{"formula": "BaLa2Sc2O7", "sg": "P42/mnm", "xc": "r²SCAN", "unit cell volume [Å³]": 700.8, "number of atoms in the cell": 48}
{"formula": "InTe", "sg": "P-6m2", "xc": "LDA", "volume of the conventional unit cell [Å³]": 269.5, "number of formula units Z": 4}